DFT results

At the r²SCAN level, Ca$_{2}$PtGeP$_{4}$ (space group P-1) shows a net magnetic moment of 0.00 μB per formula unit. According to r²SCAN, VFeF$_{6}$ (space group P4$_{2}$/mcm) (remark: another spin order may be lower) has a net magnetisation of 3.00 μB per formula unit. At the r²SCAN level, Y$_{2}$Fe$_{3}$Si$_{6}$ (space group P-3m1) shows a magnetic moment of 0.00 μB per formula unit. According to r2SCAN+D4, AlTeBr$_{3}$Cl$_{4}$ (space group P6$_{3}$mc) has a net magnetic moment of 0.00 μB/formula unit. According to r2SCAN+rVV10, AgCrTe$_{2}$ (space group R-3m) (remark: other calculations of this phase find no net moment) has a magnetic moment of 3.00 μB per formula unit. According to PBE, CaCu5-type YCo$_{5}$ has a total spin moment of 7.13 μB/formula unit. At the WC level, CdCoO$_{2}$ (space group P4/mmm) (remark: another spin order may be lower) shows a total spin moment of 2.99 μB per formula unit. At the r²SCAN level, ScHBr$_{2}$ (space group P6$_{3}$/mmc) shows a magnetic moment per formula unit of 0.00 μB.